Computed values

Formula	Symmetry	Theory	Unit cell volume (hexagonal axes, Z = 6) [Å³]	Volume per atom [Å³]
NaNbS3	R3c	r²SCAN+rVV10	642.9	21.43